DFT results

r²SCAN run on Cs2PoAt6 (Fm-3m) finished: conventional cell volume = 1849 Å³, number of atoms in the cell = 36, volume per atom = 51.37 Å³
vdW-DF-C09 run on LaIrSn3 (I4mm) finished: conventional cell volume = 251.0 Å³, number of formula units Z = 2
PET-MAD-S 1.6 (machine-learned potential) run on HgZn3Te4 (mercury zinc telluride) (Cm) finished: unit cell volume = 482.9 Å³, number of formula units Z = 2, volume per atom = 30.18 Å³
PBEsol run on GeWTe8 (P422) finished: unit cell volume = 308.5 Å³, number of formula units Z = 1, volume per atom = 30.85 Å³
PBEsol run on InNaO (P4/mmm) finished: unit cell volume = 49.84 Å³, number of formula units Z = 1
WC run on AuF3 (gold fluoride) (P6322) finished: volume of the unit cell (Z = 2) = 116.0 Å³
HSE03 run on Ta3W2Nb (P4/mmm) finished: unit cell volume = 103.2 Å³, number of formula units Z = 1
MACE-MPA-0 (machine-learned potential) run on NaCl-type LiBr finished: conventional cell volume = 168.9 Å³, number of formula units Z = 4
PBEsol run on Cu2LiSbS4 (Pc) finished: volume of the unit cell = 314.5 Å³, number of formula units Z = 2
r²SCAN+D3(BJ)-ATM run on Ca4AuAgN2 (calcium gold silver nitride) (Amm2) finished: volume of the unit cell = 313.2 Å³, number of formula units Z = 2
PBEsol run on chalcopyrite GaCuS2 (I-42d) finished: volume of the unit cell = 292.3 Å³, number of formula units Z = 4
r²SCAN+U run on AcAl2CrO6 (actinium aluminum chromium oxide) (C2/c) finished: unit cell volume = 487.6 Å³, number of atoms in the cell = 40
PET-OMat-S (machine-learned potential) run on NaLaTl2I6 (sodium lanthanum thallium iodide) (R3) finished: conventional cell volume (hexagonal axes) = 1418 Å³, number of atoms in the cell = 30, volume per atom = 47.25 Å³
PET-MAD-S 1.6+D3(BJ) (machine-learned potential) run on LaTeCl (P63mc) finished: volume of the conventional unit cell = 200.1 Å³, number of formula units Z = 2
vdW-DF2 run on Hg5S4Te (R3m) finished: volume of the conventional unit cell (hexagonal axes) = 955.5 Å³, number of atoms in the cell = 30
r²SCAN run on Hf2Ni2Rh4B (hafnium nickel rhodium boride) (I4/mmm) finished: volume of the conventional unit cell = 242.1 Å³, number of formula units Z = 2
PET-OMat-S (machine-learned potential) run on Al2SiO5 (C2/c) finished: cell volume V (32 atoms) = 278.2 Å³, volume per atom = 8.695 Å³
r²SCAN run on Sc2AlZr2N5 (scandium aluminum zirconium nitride) (C2/m) finished: unit cell volume = 221.6 Å³, number of atoms in the cell = 20
r²SCAN run on TbAgO2 (R-3m) finished: volume of the conventional unit cell (hexagonal axes, Z = 3) = 200.9 Å³
MACE-MPA-0 (machine-learned potential) run on Zr-Os-Co compound Zr2OsCo3 (R-3m) finished: cell volume (hexagonal axes) = 263.8 Å³, number of atoms in the cell = 18
BEEF-vdW run on SrBa2YTe4 (strontium barium yttrium telluride) (P2/m) finished: unit cell volume = 308.8 Å³, number of formula units Z = 1, volume per atom = 38.60 Å³
r²SCANh run on Hg3Mg2STe4 (R3m) finished: unit cell volume (hexagonal axes) = 977.1 Å³, number of formula units Z = 3, volume per atom = 32.57 Å³
HSEsol run on HgTeO4 (P2/c) finished: volume of the unit cell (Z = 2) = 167.8 Å³
r²SCAN run on Ru-Co-Ni-Al compound Ru2CoNiAl4 (I-4m2) finished: volume of the conventional unit cell (Z = 4) = 398.5 Å³